a-Y40O60, substitutional palladium impurity at the yttrium site, mean over sites by HSE06 (remark: this method failed its lab check; a learned potential made the glass) → trap level E_t − E_v (+/0) 1.60 eV, donor ionization energy (+/0) 3.59 eV, acceptor ionization energy (0/−) 1.65 eV, trap depth E_c − E_t (0/−) 3.55 eV, trap level E_t − E_v (−/2−) 3.26 eV, trap depth E_c − E_t (−/2−) 1.94 eV
bismuth germanate (No. 220), substitutional nickel impurity at the germanium site by r2SCAN with HSE06 band edges (remark: further charges may be stable) → trap level E_t − E_v (2−/3−) 4.37 eV, trap level E_t − E_v (3−/4−) 4.68 eV, trap depth E_c − E_t (3−/4−) 0.28 eV
germanium disulfide (No. 137), substitutional nitrogen impurity at the sulfur site by HSE06 → trap level E_t − E_v (+/0) 0.91 eV, donor ionization energy (+/0) 1.35 eV, acceptor ionization energy (0/−) 0.97 eV, trap depth E_c − E_t (0/−) 1.30 eV
zinc oxide, substitutional tin impurity at the zinc site by r2SCAN with HSE06 band edges (remark: further charges may be stable) → trap level E_t − E_v (2+/+) 2.40 eV, trap depth E_c − E_t (2+/+) 0.13 eV
thorium nitride iodide (No. 129), substitutional oxygen impurity at the iodine site by r2SCAN+rVV10 with HSE06 band edges → trap level E_t − E_v (+/−) 1.00 eV, trap depth E_c − E_t (+/−) 2.72 eV
BiIn2GaS6 (P21/m), In vacancy, site 2e at 0.24 0.25 0.78 by HSE06 → trap level E_t − E_v (3+/+) 0.37 eV, trap depth E_c − E_t (3+/+) 2.35 eV, trap level E_t − E_v (+/−) 1.43 eV, trap depth E_c − E_t (+/−) 1.29 eV, trap level E_t − E_v (−/3−) 1.44 eV, trap depth E_c − E_t (−/3−) 1.28 eV
Ga2SiS (I-42d), interstitial Si by r2SCAN with HSE06 band edges → trap level E_t − E_v (−/2−) 1.43 eV, trap depth E_c − E_t (−/2−) 0.69 eV
Y3CuSiS7 (No. 173), substitutional chromium impurity at the copper site by r2SCAN with HSE06 band edges (remark: further charges may be stable) → trap level E_t − E_v (2+/+) 1.50 eV, trap depth E_c − E_t (2+/+) 1.25 eV, trap level E_t − E_v (+/0) 1.76 eV, donor ionization energy (+/0) 0.99 eV
cadmium selenide (No. 186), substitutional fluorine impurity at the selenium site, site 2b at 1/3 2/3 0.44 by DD-RSH-CAM → trap level E_t − E_v (+/0) 2.04 eV, donor ionization energy (+/0) 0.02 eV
Bi3O2S3 (I4/mmm), C on O's site by r2SCAN+rVV10 with HSE06 band edges (remark: further charges may be stable) → trap level E_t − E_v (4+/2−) 0.73 eV
scheelite-type barium tungstate, hydrogen interstitial defect by HSE06 → trap level E_t − E_v (+/−) 4.25 eV, trap depth E_c − E_t (+/−) 2.07 eV
rutile ZnF2 (P42/mnm), interstitial F by r2SCAN with HSE06 band edges → acceptor ionization energy (0/−) 1.86 eV, trap depth E_c − E_t (0/−) 4.29 eV
gallium nitride, substitutional beryllium impurity at the gallium site adjacent to a substitutional magnesium impurity at the gallium site by r²SCAN (remark: the host may rearrange around Be_Ga–Mg_Ga(+1)) → trap level E_t − E_v (+/−) -0.33 eV
Zn2AlO2N (No. 36), aluminum on the zinc site by r2SCAN with HSE06 band edges → trap level E_t − E_v (+/0) 3.26 eV, donor ionization energy (+/0) 0.05 eV
amorphous ZnSnO3, P on Sn's site, mean over sites by HSE06 (remark: this method failed its lab check; a learned potential made the glass; often metastable; the carrier often lies away from the defect) → trap level E_t − E_v (+/−) 3.07 eV, trap depth E_c − E_t (+/−) -0.61 eV
zirconium trisulfide (No. 11), substitutional phosphorus impurity at the sulfur site, site 2e at 0.03 0.25 0.83 by r2SCAN+rVV10 with HSE06 band edges → trap level E_t − E_v (3+/2+) 0.20 eV, trap depth E_c − E_t (3+/2+) 1.79 eV, trap level E_t − E_v (2+/+) 0.48 eV, trap depth E_c − E_t (2+/+) 1.51 eV, trap level E_t − E_v (+/0) 1.00 eV, donor ionization energy (+/0) 0.98 eV
parawollastonite (CaSiO3) (P21/c), interstitial O by r2SCAN with HSE06 band edges → trap level E_t − E_v (−/2−) 3.60 eV, trap depth E_c − E_t (−/2−) 3.11 eV
CuTiPSe5 (No. 2), substitutional niobium impurity at the titanium site, site 2i at 0.23 0.5 0.5 by DD-RSH-CAM → trap level E_t − E_v (+/0) 0.06 eV, donor ionization energy (+/0) 1.09 eV
LaV2O6(IO3) (No. 57), vanadium on the lanthanum site by HSE06 → trap level E_t − E_v (3+/2+) 0.85 eV, trap depth E_c − E_t (3+/2+) 3.10 eV, trap level E_t − E_v (2+/+) 1.24 eV, trap depth E_c − E_t (2+/+) 2.71 eV, trap level E_t − E_v (+/0) 2.02 eV, donor ionization energy (+/0) 1.93 eV
LiNbO3-type zinc metagermanate (No. 161), zinc on the germanium site by HSE06 (remark: further charges may be stable) → trap level E_t − E_v (−/2−) 0.89 eV, trap depth E_c − E_t (−/2−) 2.79 eV
lithium tantalate (No. 62), tantalum on the lithium site by r2SCAN with HSE06 band edges (remark: further charges may be stable) → trap level E_t − E_v (4+/3+) 3.13 eV, trap depth E_c − E_t (4+/3+) 1.11 eV, trap level E_t − E_v (3+/2+) 3.64 eV, trap depth E_c − E_t (3+/2+) 0.60 eV
pyrite-type CdS2, sulfur monovacancy by r2SCAN with HSE06 band edges → trap level E_t − E_v (0/4−) 1.47 eV
TbTaO4 (C2/c), Ta on Tb's site by DD-RSH-CAM (remark: 4f levels left out) → trap level E_t − E_v (2+/+) 4.42 eV, trap depth E_c − E_t (2+/+) 2.55 eV, trap level E_t − E_v (+/0) 5.60 eV, donor ionization energy (+/0) 1.37 eV
β-Ga2O3 (C2/m), Mo on Ga's site by HSE06 → trap level E_t − E_v (3+/2+) 1.36 eV, trap depth E_c − E_t (3+/2+) 2.83 eV, trap level E_t − E_v (2+/+) 2.06 eV, trap depth E_c − E_t (2+/+) 2.12 eV, trap level E_t − E_v (+/0) 3.14 eV, donor ionization energy (+/0) 1.04 eV
ordered AlSb0.5As0.5 (No. 122), substitutional oxygen impurity at the arsenic site by r2SCAN+rVV10 with HSE06 band edges (remark: further charges may be stable) → trap level E_t − E_v (+/−) 0.90 eV, trap depth E_c − E_t (+/−) 0.93 eV
baddeleyite-type hafnium oxide, substitutional lanthanum impurity at the hafnium site adjacent to a substitutional strontium impurity at the hafnium site by HSE06 (remark: the host may rearrange around La_Hf–Sr_Hf(-1)) → trap level E_t − E_v (−/3−) 1.61 eV, trap depth E_c − E_t (−/3−) 4.08 eV
HfZrO4 (P21), interstitial O by r2SCAN with HSE06 band edges → trap level E_t − E_v (2+/+) 0.78 eV, trap depth E_c − E_t (2+/+) 4.92 eV, trap level E_t − E_v (+/0) 0.80 eV, donor ionization energy (+/0) 4.90 eV, trap level E_t − E_v (0/2−) 2.20 eV, trap depth E_c − E_t (0/2−) 3.51 eV
MgSiAsP (No. 9), magnesium monovacancy by HSE06 (remark: further charges may be stable) → trap level E_t − E_v (−/2−) 0.96 eV, trap depth E_c − E_t (−/2−) 0.91 eV
BaGeSiS4 (P21/m), Al on Si's site by r2SCAN+rVV10 with HSE06 band edges → acceptor ionization energy (0/−) 0.91 eV, trap depth E_c − E_t (0/−) 2.49 eV
CdZnGe2P4 (I-4), Li on Zn's site by DD-RSH-CAM → acceptor ionization energy (0/−) 0.03 eV, trap depth E_c − E_t (0/−) 1.89 eV
BaLaAuTeSe2 (No. 63), substitutional zirconium impurity at the lanthanum site by HSE06 (remark: further charges may be stable) → trap level E_t − E_v (+/0) 1.20 eV, donor ionization energy (+/0) 0.56 eV
AgHg2AlTe4 (No. 121), substitutional lanthanum impurity at the mercury site by HSE06 → trap level E_t − E_v (+/0) 0.97 eV, donor ionization energy (+/0) 0.00 eV